When orthorhombic MgSrZn$_{10}$ [Pmmm] is calculated with r²SCAN, the average Bader volume per Sr atom is 18.3 Å³, the average Bader volume per Mg atom is 7.9 Å³ and the average Bader volume per Zn atom is 17.9 Å³.

We ran r²SCAN on orthorhombic GaLaSc [Pnma] and found that its average Bader volume per La atom is 27.5 Å³, its average Bader volume per Sc atom is 15.0 Å³ and its average Bader volume per Ga atom is 35.9 Å³.

When half-Heusler GePtTi [F$\bar{4}$3m] is calculated with r²SCAN, the average Bader volume per Ti atom is 10.3 Å³, the average Bader volume per Pt atom is 24.4 Å³ and the average Bader volume per Ge atom is 17.9 Å³.

We ran r²SCAN on monoclinic B$_{5}$O$_{10}$TbZn [P2$_{1}$/c] and found that its average Bader volume per Tb atom is 13.4 Å³, its average Bader volume per Zn atom is 9.3 Å³, its average Bader volume per B atom is 1.3 Å³ and its average Bader volume per O atom is 12.3 Å³.

When hexagonal Br$_{4}$ErGdH$_{2}$ [P$\bar{6}$m2] is calculated with r²SCAN+rVV10, the average Bader volume per Gd atom is 15.6 Å³, the average Bader volume per Er atom is 14.2 Å³, the average Bader volume per H atom is 7.3 Å³ and the average Bader volume per Br atom is 32.8 Å³.

We ran r²SCAN+rVV10 on cubic Cl$_{6}$Cs$_{2}$NaP [Fm$\bar{3}$m] and found that its average Bader volume per Cs atom is 35.9 Å³, its average Bader volume per Na atom is 8.8 Å³, its average Bader volume per P atom is 12.2 Å³ and its average Bader volume per Cl atom is 30.2 Å³.

We ran r²SCAN+rVV10 on monoclinic KS$_{3}$V [P2$_{1}$/m] and found that its average Bader volume per K atom is 20.6 Å³, its average Bader volume per V atom is 9.2 Å³ and its average Bader volume per S atom is 30.0 Å³.

We ran r²SCAN on tetragonal IrMg$_{4}$Ni [P4/mmm] and found that its average Bader volume per Mg atom is 6.8 Å³, its average Bader volume per Ni atom is 35.5 Å³ and its average Bader volume per Ir atom is 37.1 Å³.

We ran r²SCAN+rVV10 on monoclinic MoNbS$_{4}$ [Pm] and found that its average Bader volume per Nb atom is 12.1 Å³, its average Bader volume per Mo atom is 12.9 Å³ and its average Bader volume per S atom is 21.8 Å³.

When tetragonal Al$_{14}$W [P4$_{2}$/mnm] is calculated with r²SCAN, the average Bader volume per W atom is 35.4 Å³ and the average Bader volume per Al atom is 14.6 Å³.

We ran r²SCAN on monoclinic Ag$_{5}$Au$_{6}$ [C2/m] and found that its average Bader volume per Ag atom is 16.2 Å³ and its average Bader volume per Au atom is 19.6 Å³.

We ran r²SCAN+rVV10 on MoNCl3 [P-1] and found that its average Bader volume per Mo atom is 11.1 Å³, its average Bader volume per N atom is 15.0 Å³ and its average Bader volume per Cl atom is 30.5 Å³.